DFT results

According to PBEsol, CaMg$_2$P$_2$O$_8$ [R$\bar{3}$] has a volume of the conventional unit cell (hexagonal axes) of 414.2 Å³, a number of formula units Z of 3 and a volume per atom of 10.62 Å³.
At the PET-OMAD-S (machine-learned potential) level, LiCuGa$_2$Se$_4$ [I$\bar{4}$2m] shows a volume of the conventional unit cell of 351.8 Å³, a number of atoms in the cell of 16 and a volume per atom of 21.98 Å³.
According to PBEsol, HfZr$_3$Ir$_4$Ni$_4$ [Cm] has a volume of the conventional unit cell of 372.4 Å³ and a number of formula units Z of 2.
At the PBE level, Si2N2O [Cmc21] shows a volume of the conventional unit cell of 243.7 Å³ and a number of atoms in the cell of 20.